- tetragonal yttrium orthoniobate: DFT (PBEsol) unit cell volume 290.7 Å³, number of atoms in the cell 24
- Ag₇Ir (Fm-3m): DFT (PBEsol) volume of the conventional unit cell 517.9 Å³, number of formula units Z 4, volume per atom 16.19 Å³
- N₆Ta₃Y (Ia-3): DFT (r2SCAN) unit cell volume (80 atoms) 995.2 Å³, volume per atom 12.44 Å³
- Cd6SSe3Te2 (P3m1): DFT (r2SCAN) unit cell volume (Z = 1) 291.4 Å³